Calculated properties

DFT-HSE06 run on ordered Rh5Si0.5Ge2.5 [Pm, monoclinic] finished: volume of the unit cell (16 atoms) = 221.2 Å³, volume per atom = 13.82 Å³
DFT (LDA) run on CsCdI2Br [Fmmm] finished: volume of the unit cell (Z = 8) = 1431 Å³, volume per atom = 35.79 Å³
SevenNet-0+D3(BJ) (machine-learned potential) run on LuCl3 [P63/m, hexagonal] finished: volume of the conventional unit cell = 202.5 Å³, number of formula units Z = 2, volume per atom = 25.31 Å³
MACE-MPA-0 (machine-learned potential) run on Pb2ZrNbO6 [P4/mmm] finished: volume of the unit cell = 143.8 Å³, number of atoms in the cell = 10, volume per atom = 14.38 Å³
DFT-r2SCAN run on Ba2Nb2TeO10 [Pbca, orthorhombic] finished: unit cell volume = 904.2 Å³, number of atoms in the cell = 60
DFT (LDA) run on MgHgCdS3 [P3m1, trigonal] finished: volume of the unit cell (Z = 1) = 140.4 Å³
HISS run on Rb2PbCd2Te4 [C2/m, monoclinic] finished: cell volume (18 atoms) = 672.7 Å³, volume per atom = 37.37 Å³
rVV10 run on As2SSe2 [R-3m, rhombohedral] finished: unit-cell volume (hexagonal axes, Z = 3) = 347.2 Å³, volume per atom = 23.15 Å³
MACE-MPA-0 (machine-learned potential) run on MnTe [F-43m, cubic] (remark: not the ground state) finished: conventional cell volume (8 atoms) = 264.6 Å³, volume per atom = 33.07 Å³
PET-MAD-S 1.6 (machine-learned potential) run on AuSb [Fm-3m] finished: volume of the unit cell (8 atoms) = 186.1 Å³
HSEsol run on BaIn2H2 [P-3m1, trigonal] finished: conventional cell volume (Z = 1) = 101.4 Å³
LAK run on fcc Au finished: unit-cell volume = 77.01 Å³, number of atoms in the cell = 4
vdW-DF3-opt2 run on hexagonal Bi2Ge2Te5 [P-3m1, trigonal] finished: cell volume = 279.9 Å³, number of formula units Z = 1, volume per atom = 31.10 Å³
MS2 run on ScRhS [F-43m, cubic] finished: unit-cell volume (12 atoms) = 207.1 Å³
DFT-r2SCAN run on ZnTiO3 [R32, rhombohedral] finished: cell volume (hexagonal axes) = 312.5 Å³, number of atoms in the cell = 30, volume per atom = 10.42 Å³
DFT-HSE06 run on ordered Ta0.5Nb0.5Mo4 [Cmmm, orthorhombic] finished: unit cell volume = 317.5 Å³, number of atoms in the cell = 20, volume per atom = 15.87 Å³
r2SCAN+rVV10 run on chalcopyrite CuInS2 [I-42d] finished: unit cell volume = 335.0 Å³, number of atoms in the cell = 16
SevenNet-0 (machine-learned potential) run on InAlSn4P2 [P-6m2, hexagonal] finished: conventional cell volume = 200.8 Å³, number of formula units Z = 1
DFT-r2SCAN run on Hf3Te2S2Br4 [P2/m] finished: unit cell volume = 339.4 Å³, number of atoms in the cell = 11
DFT-HSE06 run on SrCa4CdS6 [C2/m, monoclinic] finished: unit-cell volume (Z = 2) = 561.3 Å³
DFT-r2SCAN run on CsKMo3O10 [P-1] finished: cell volume (30 atoms) = 508.5 Å³
DFT-HSE06 run on HgMg3S2Te2 [R3m] finished: cell volume (hexagonal axes) = 679.9 Å³, number of atoms in the cell = 24
PET-OMat-S (machine-learned potential) run on Pt4Cu3Ag2 [Imm2, orthorhombic] finished: cell volume (Z = 2) = 268.2 Å³
r2SCAN+U run on CoAl2F9 [C2/m, monoclinic] finished: cell volume V = 296.2 Å³, number of atoms in the cell = 24
DFT-r2SCAN run on CsKZn2Bi2 [P-3m1] finished: unit cell volume = 218.0 Å³, number of formula units Z = 1
DFT-PBE run on BaSc6Sb4 [I4/mmm, tetragonal] finished: cell volume V (Z = 2) = 590.0 Å³, volume per atom = 26.82 Å³
DFT-PBEsol run on RhCuAl2 [P4/mmm, tetragonal] finished: cell volume V (4 atoms) = 52.13 Å³
DFT-r2SCAN run on Fe3Pt4Cu [P4/mmm, tetragonal] finished: unit cell volume (8 atoms) = 110.3 Å³
DFT-HSE06 run on wurtzite-derived Mg2PN3 finished: unit cell volume (Z = 4) = 256.8 Å³
DFT-PBE run on Li2Au3Cl6 [C2/m, monoclinic] finished: volume of the unit cell = 545.0 Å³, number of atoms in the cell = 22
r2SCAN+U+rVV10 run on BaY2NiO5 [Immm, orthorhombic] finished: cell volume V = 244.1 Å³, number of formula units Z = 2, volume per atom = 13.56 Å³
EAM (force field) run on AlAg [Pm-3m, cubic] finished: volume of the conventional unit cell (2 atoms) = 35.79 Å³